Calculated properties

GaIn3Sb2Se4 (space group R3m); r2SCAN+rVV10; net moment m per formula unit: 0.00 Bohr magnetons
C2CaMnO6 (space group P21/c); r2SCAN+U; magnetic moment per formula unit: 0.00 μB
EuTiO3 (space group Pm-3m); r2SCAN (remark: the magnetic order is undecided); net moment m per formula unit: 0.00 Bohr magnetons
AcAlO3 (space group Pm-3m); HSEsol; magnetic moment per formula unit: 0.00 μB
Ni2Pt (space group C2/m); LDA; net magnetic moment: 1.65 μB per formula unit
GeTe4Tl2Zn (space group I-42m); r2SCAN+rVV10; total magnetic moment: 0.00 μB/formula unit
CoPdSb2 (space group P-3m1); r2SCAN; magnetic moment: 0.00 μB per formula unit
Hf2LuRh2Sb3 (space group P3m1); r2SCAN; net moment m per formula unit: 0.00 Bohr magnetons
EuPt (space group Cmcm); optPBE-vdW (remark: another spin order may be lower); magnetic moment per formula unit: 6.83 μB
Al3CoTa4 (space group Cm); HISS (remark: another spin order may be lower); total spin moment: 2.61 μB per formula unit
Cu2O11Ta4 (space group C2/c); r2SCAN; net magnetic moment: 0.00 μB/formula unit
Sr4LaFe4CrO15 (space group Cm); r2SCAN; magnetic moment: 13.51 μB/formula unit
Cs2XeF6 (space group Cmce); r2SCAN; magnetic moment: 0.00 μB per formula unit
BiGaO3 (space group Pm); r2SCAN+rVV10; magnetic moment per formula unit: 0.00 μB
TiV2Pd9 (space group P4/mmm); r2SCAN; net moment m per formula unit: 0.00 Bohr magnetons
Cu3Nb2S8 (space group P-3m1); LDA; total magnetic moment per formula unit: 0.00 μB